formula	symmetry	case	functional	remark	result
MoOs on a-ZrO2	-	-	r²SCAN	a learned potential made the glass; this method failed a lab check: effective work function on HfO₂	effective metal work function 4.161 eV
Ca8NiZn2	C2/m	-	r²SCAN	-	modulus of rigidity (G) 8.2 GPa; Young modulus 21.8 GPa; Poisson ratio (ν) 0.33; crystallographic density Dx 2.30 g/cm3; bulk modulus B 21.2 GPa; universal anisotropy 4.8
sphalerite-type CdTe	-	-	the study of doping limits (r²SCAN, against HSE06's band edges)	-	n-type pinning energy below the CBM -0.43 eV; p-type Fermi-level pinning energy above the valence-band maximum -0.24 eV
monoclinic Sr6Y2Ga4O15	No. 5	electron carriers	r²SCAN+SOC	-	Seebeck coefficient (1e+18 cm⁻³ doping, 900 K) -527 μV K⁻¹; Seebeck coefficient (1e+19 cm⁻³ doping, 900 K) -331 μV K⁻¹; Seebeck coefficient (1e+20 cm⁻³ doping, 900 K) -150 μV K⁻¹
triclinic C12H15Cl3	No. 2	-	r²SCAN+rVV10 shifted to the HSE06 gap	-	refractive index at 589 nm in a direction 28° from the b axis 1.68; principal index of refraction at λ = 589 nm with vibration direction 28° from c 1.88; RI at 589 nm (vibration direction 29° from a) 1.89
tetragonal BaMgIn3	No. 107	-	r²SCAN	-	ρ × λ (worst axis) 41.0 ×10⁻¹⁶ Ω m²
Fm-3m YB12(100) on Fm-3m SrO(100)	-	-	r²SCAN+rVV10	-	smallest cross-interface atomic separation 1.52 Å; interface dipole Δ 4.25 eV
monoclinic Sc5HfP6	No. 12	-	r²SCAN	-	ρ × λ (worst axis) 28.6 ×10⁻¹⁶ Ω m²
hexagonal Mg2Mo3O8	No. 186	(10-10) facet, outermost layer 2 O, subsurface Mg2O2	r²SCAN+U	-	energy of filled surface states above the top of the valence band 1.48 eV; offset of the empty surface band minimum below the bulk CBM 0.25 eV; direction-averaged surface stress (tensile positive) -1.7 N/m
orthorhombic ScSI	No. 59	geometry: r2SCAN-rVV10	r²SCAN0	-	calculated bandgap energy 3.55 eV
monoclinic KTiO3	No. 12	with the lattice vectors of KHfO3	r²SCAN	-	lowest zone-centre optic mode frequency (negative when imaginary) -128.3 cm-1
Li3NpV2S6	C2/m	-	r²SCAN	-	V–S nearest-neighbor distance 2.46 Å; Li–S nearest-neighbor distance 2.51 Å; Np–S nearest-neighbor distance 2.65 Å